{"compound": "Li3Al2", "space_group": "R-3m, No. 166", "method": "DFT-r2SCAN", "energy above hull [meV/atom]": 0.0, "cohesive energy [eV/atom]": 2.58, "states at Fermi level [per eV per atom]": 0.19, "unenhanced Sommerfeld coefficient [mJ/(mol K²)]": 2.20, "density [g/cm³]": 1.53}
{"compound": "MgHf8", "space_group": "I4/mmm, No. 139", "method": "DFT-r2SCAN", "energy above hull [meV/atom]": 72, "cohesive energy [eV/atom]": 5.78, "states at Fermi level [per eV per atom]": 0.74, "unenhanced Sommerfeld coefficient [mJ/(mol K²)]": 15.75, "density [g/cm³]": 12.01, "formation energy with spin-orbit coupling [eV/atom]": 0.070}